{"formula": "CdMg3Sn2O8", "sg": "Imm2", "case": "+1.5% shear strain between [010] and [100]", "xc": "PBEsol", "remark": "doubtful", "hole mass (harmonic mean over directions) [m_e]": 2.282}
{"formula": "macedonite (PbTiO3)", "case": "+1.6% uniaxial strain along [110]", "xc": "optB88-vdW", "hole mass (harmonic mean over directions) [m_e]": 0.477}
{"formula": "ZnO", "expt.": "hole mass = 0.59 m_e (overall value)", "xc": "PBE", "hole mass (harmonic mean over directions) [m_e]": 0.405}
{"formula": "cubic perovskite KTaO3", "case": "at 15 GPa", "xc": "LAK", "remark": "doubtful", "hole mass (harmonic mean over directions) [m_e]": 1.425}
{"formula": "antifluorite K2Te", "case": "-2% biaxial strain in the (001) plane", "xc": "PBEsol", "remark": "doubtful", "hole mass (harmonic mean over directions) [m_e]": 4.845}
{"formula": "MgZnO2", "sg": "P4/mmm", "xc": "r²SCAN", "hole mass (harmonic mean over directions) [m_e]": 0.765}
{"formula": "Zn5HgTe6", "sg": "P3m1, trigonal", "xc": "LDA", "hole mass (harmonic mean over directions) [m_e]": 0.192}
{"formula": "Li2HfWO6", "sg": "P4/m, tetragonal", "xc": "AM05", "hole mass (harmonic mean over directions) [m_e]": 1.814}
{"formula": "GaAlP2", "sg": "P-4m2", "xc": "r²SCAN", "hole mass (harmonic mean over directions) [m_e]": 0.296}
{"formula": "Pb3Sn2Se2Te3", "sg": "I4mm, tetragonal", "xc": "PBE", "remark": "doubtful: the gap is so narrow that the bands may be inverted", "hole mass (harmonic mean over directions) [m_e]": 0.150}
{"formula": "Sr2HfSnO6", "sg": "Fm-3m, cubic", "xc": "revTPSS", "remark": "doubtful", "hole mass (harmonic mean over directions) [m_e]": 1.156}
{"formula": "GaAl2P2As", "sg": "I-4m2", "xc": "WC", "hole mass (harmonic mean over directions) [m_e]": 0.256}
{"formula": "AlBP2", "sg": "P-4m2", "case": "at 5 GPa", "xc": "PBE+D3(BJ)", "hole mass (harmonic mean over directions) [m_e]": 0.320}
{"formula": "C", "sg": "Fd-3m", "case": "+2% biaxial strain in the (001) plane, other dimensions held", "expt.": "unstrained C (diamond, Fd-3m): hole mass = 0.75 m_e (Hall effective mass)", "xc": "revPBE", "hole mass (harmonic mean over directions) [m_e]": 0.334}
{"formula": "SnGeSSe", "case": "sheet", "xc": "WC", "hole mass (harmonic mean over directions) [m_e]": 0.204}
{"formula": "ZrPtS4", "sg": "C2/m, monoclinic", "xc": "rVV10", "hole mass (harmonic mean over directions) [m_e]": 0.854}
{"formula": "BVO4", "sg": "I-4, tetragonal", "case": "at 4 GPa", "xc": "PBE", "remark": "doubtful", "hole mass (harmonic mean over directions) [m_e]": 3.264}
{"formula": "Ag2AlGaTe4", "sg": "I-4, tetragonal", "xc": "PBE", "hole mass (harmonic mean over directions) [m_e]": 0.161, "shear modulus (Hill average) [GPa]": 17.01, "Young's modulus (Hill average) [GPa]": 45.00, "highest zone-centre vibration of the computed cell [cm⁻¹]": 288.1, "energy of mixing from AgGaTe2 and AgAlTe2 in the I-42d structure [meV/atom]": 0.723, "Poisson's ratio (Hill average)": 0.323}
{"formula": "TiPdGe", "sg": "F-43m, cubic", "xc": "PBEsol", "hole mass (harmonic mean over directions) [m_e]": 0.836, "shear modulus (Hill average) [GPa]": 54.70, "Young's modulus (Hill average) [GPa]": 146.3, "elastic constant C11 [GPa]": 193.4, "elastic constant C12 [GPa]": 127.7}
{"formula": "ScAgSe2", "sg": "P-3m1, trigonal", "xc": "GLLB-SC", "hole mass (harmonic mean over directions) [m_e]": 0.300}
{"formula": "2H-SiGe", "case": "-2.4% biaxial strain in the (0001) plane, other dimensions held", "xc": "GFN1-xTB (tight binding)", "hole mass (harmonic mean over directions) [m_e]": 0.294, "energy relative to the unstrained cell [meV/atom]": 16.80, "mean in-plane stress, positive in tension [GPa]": -5.142}
{"formula": "BaSrZr2O6", "sg": "Fm-3m", "xc": "PBE", "remark": "doubtful", "hole mass (harmonic mean over directions) [m_e]": 1.257}
{"formula": "K3NbO8", "sg": "I-42m, tetragonal", "case": "on the lattice of Rb3NbO8", "xc": "LDA", "remark": "doubtful", "hole mass (harmonic mean over directions) [m_e]": 4.764}
{"formula": "antifluorite Li2Se", "sg": "Fm-3m, cubic", "case": "at 2 GPa", "xc": "WC", "hole mass (harmonic mean over directions) [m_e]": 0.549}
{"formula": "GaP", "expt.": "hole mass = 0.6 m_e (weighted average)", "xc": "LDA (VWN)", "hole mass (harmonic mean over directions) [m_e]": 0.197}
{"formula": "MgAl2O4 spinel", "case": "-1% uniaxial strain along [001]", "xc": "PBEsol", "remark": "doubtful", "hole mass (harmonic mean over directions) [m_e]": 3.339}
{"formula": "ScAl2N3", "sg": "P3m1, trigonal", "case": "+2% uniaxial strain along [0001]", "xc": "PBE", "remark": "doubtful", "hole mass (harmonic mean over directions) [m_e]": 1.030}
{"formula": "Ga2AlSb3", "sg": "I-4m2, tetragonal", "xc": "PW91", "hole mass (harmonic mean over directions) [m_e]": 0.064}
{"formula": "rock-salt BaTe", "sg": "Fm-3m", "case": "+1.5% uniaxial strain along [110]", "xc": "WC", "hole mass (harmonic mean over directions) [m_e]": 0.371}
{"formula": "Cu3La2AlO6", "sg": "C2/m, monoclinic", "xc": "r²SCAN", "hole mass (harmonic mean over directions) [m_e]": 2.446}
{"formula": "Al2AsSb", "sg": "P-4m2, tetragonal", "case": "at 1 GPa", "xc": "PBEsol", "hole mass (harmonic mean over directions) [m_e]": 0.192}
{"formula": "Ba2SrTi3O9", "sg": "Amm2", "xc": "WC", "remark": "doubtful", "hole mass (harmonic mean over directions) [m_e]": 1.219}